First-principles data

Crystal, Symmetry, Method, Remark, Magnetic moment per formula unit [μB]
CdAl₅O₈, "F4̄3m, No. 216", r²SCAN, -, 0.00
Rb3VO3Se, R3c, r2SCAN+rVV10, -, 0.00
BaV12S16, Cm, r²SCAN, -, 0.00
Ba₈Sb₁₀O₂₇, "R3, No. 146", r²SCAN, -, 0.00
MnCu₂BeAs, "P4/nmm, No. 129", r2SCAN+rVV10, -, 0.00
PdUSe₄, "P2/m, No. 10", r2SCAN+rVV10, -, 0.00
GdScWO₆, "P2₁, No. 4", r2SCAN+U, the magnetic order is undecided, 0.00
KBaAs, "P6₃/mmc, No. 194", r2SCAN+rVV10, -, 0.00